Crystal; Space group; Functional; Result
Zr2Y3N4; No. 12; r2SCAN; unit cell volume (18 atoms) 275.8 Å³
Nb9Ti; No. 123; r2SCAN; "unit cell volume 179.0 Å³; number of formula units Z 1"
Cu2Ag2O3; No. 141; r2SCAN; "unit cell volume 369.3 Å³; number of formula units Z 4"
ZnMgSe2; No. 166; PBEsol; "unit cell volume (hexagonal axes) 236.1 Å³; number of formula units Z 3"
Ni3Fe3Cu; No. 160; r2SCAN; "unit cell volume (hexagonal axes) 237.1 Å³; number of formula units Z 3"
TaHfSi3C5; No. 8; PBEsol; unit cell volume (20 atoms) 240.3 Å³
InAlS2; No. 160; PET-OMAD-S (machine-learned potential); "unit cell volume (hexagonal axes) 234.9 Å³; number of formula units Z 3"
C14H14N4O4; P-1; rVV10; unit cell volume (36 atoms) 331.7 Å³